Simulation summary

According to DFT-r2SCAN, YMg2Al [F-43m] has a real permittivity ε′ at 633 nm of 2.4 and an imaginary dielectric function ε2(633 nm) of 26.

According to DFT-r2SCAN, Ag4ZnGa4 [I4/mmm] has a real permittivity ε′ at 633 nm of -31 and an imaginary dielectric function ε2(633 nm) of 24.

According to DFT-r2SCAN, Mn2AlSi [I4/mmm] has a real permittivity ε′ at 633 nm of 4.4 and an imaginary dielectric function ε2(633 nm) of 22.

At the r²SCAN+rVV10 level, La2InSe [Cmcm] shows a real permittivity ε′ at 633 nm of -0.05 and an imaginary dielectric function ε2(633 nm) of 11.

At the DFT-r2SCAN level, rhombohedral LaNiPdGa [#160] shows a real permittivity ε′ at 633 nm of -2.8 and an imaginary dielectric function ε2(633 nm) of 17.

At the DFT-r2SCAN level, tetragonal CuAuGa2Se4 [#121] shows a real permittivity ε′ at 633 nm of 7.9 and an imaginary dielectric function ε2(633 nm) of 5.2.

At the DFT-r2SCAN level, HfCo3Si2 [P6/mmm] shows a real permittivity ε′ at 633 nm of 5.1 and an imaginary dielectric function ε2(633 nm) of 18.

At the DFT-r2SCAN level, YNi2AsN [Cmcm] shows a real permittivity ε′ at 633 nm of -1.2 and an imaginary dielectric function ε2(633 nm) of 12.

At the DFT-r2SCAN level, orthorhombic BaPtGa3 [#63] shows a real permittivity ε′ at 633 nm of -8.8 and an imaginary dielectric function ε2(633 nm) of 17.

At the DFT-r2SCAN level, monoclinic Zn4Ga3Al [#12] shows a real permittivity ε′ at 633 nm of -37 and an imaginary dielectric function ε2(633 nm) of 41.

According to DFT-r2SCAN, tetragonal Pt5Be4Zn [#123] has a real permittivity ε′ at 633 nm of -5.8 and an imaginary dielectric function ε2(633 nm) of 17.

According to DFT-r2SCAN, monoclinic Sc5O5N [#12] has a real permittivity ε′ at 633 nm of -2.2 and an imaginary dielectric function ε2(633 nm) of 2.2.